Computed values

With r2SCAN, we obtain for Ba<sub>2</sub>Ru<sub>7</sub>O<sub>18</sub> (P-1) a S<sub>vib</sub> at 50 K of 32 J/(mol K), a S<sub>vib</sub> at 100 K of 119 J/(mol K), a S<sub>vib</sub> at 200 K of 319 J/(mol K), a S<sub>vib</sub> at 298 K of 500 J/(mol K), a S<sub>vib</sub> at 600 K of 902 J/(mol K) and a S<sub>vib</sub> at 1000 K of 1228 J/(mol K).
With r²SCAN+rVV10, we obtain for Mg3In2F8 (C2/m) a S<sub>vib</sub> at 50 K of 43 J/(mol K), a S<sub>vib</sub> at 100 K of 108 J/(mol K), a S<sub>vib</sub> at 200 K of 234 J/(mol K), a S<sub>vib</sub> at 298 K of 335 J/(mol K), a S<sub>vib</sub> at 600 K of 542 J/(mol K) and a S<sub>vib</sub> at 1000 K of 703 J/(mol K).
Calculations on Ba<sub>2</sub>Zn(BO<sub>3</sub>)<sub>2</sub> (R-3m) with r2SCAN yield a S<sub>vib</sub> at 50 K of 23 J/(mol K), a S<sub>vib</sub> at 100 K of 73 J/(mol K), a S<sub>vib</sub> at 200 K of 164 J/(mol K), a S<sub>vib</sub> at 298 K of 235 J/(mol K), a S<sub>vib</sub> at 600 K of 388 J/(mol K) and a S<sub>vib</sub> at 1000 K of 516 J/(mol K).
Calculations on NdCrGe<sub>3</sub> (P6<sub>3</sub>/mmc) with r2SCAN yield a S<sub>vib</sub> at 50 K of 19.5 J/(mol K), a S<sub>vib</sub> at 100 K of 62.5 J/(mol K), a S<sub>vib</sub> at 200 K of 131.0 J/(mol K), a S<sub>vib</sub> at 298 K of 177.0 J/(mol K), a S<sub>vib</sub> at 600 K of 262.0 J/(mol K) and a S<sub>vib</sub> at 1000 K of 325.0 J/(mol K).